First-principles data

Formula & Space group & Case & Theory & Remark & Result \\
\hline
HfO2 & Pca21 & La on Hf's site next to La on Hf's site & hybrid DFT (HSE06) & the host may rearrange around La_Hf–La_Hf(+1) & net magnetic moment of the defect with charge +1 1 μ_B \\
hexagonal GaN & - & Ga vacancy & hybrid DFT (HSE06) & - & net magnetic moment of the defect with charge -1 2 μ_B; net magnetic moment of the defect with charge -2 1 μ_B; net magnetic moment of the defect with charge -3 0 μ_B \\
ordered Hf0.5Zr0.5O2 & Pc & Ga–Y complex (Ga_{Hf}–Y_{Zr}), alloy with ordered site occupancy & hybrid DFT (HSE06) & the host may rearrange around Ga_Hf–Y_Zr(+2) & net magnetic moment of the defect with charge +2 2 μ_B \\